Calculated properties

crystal; symmetry; method; states at the Fermi level per eV per atom of its element (Ti 3d); states at the Fermi level per eV per atom of its element (Nb 4d); states at the Fermi level per eV per atom of its element (Pt 5d)
Ti6Nb5Pt; No. 71; r2SCAN; 1.40; 1.27; 0.19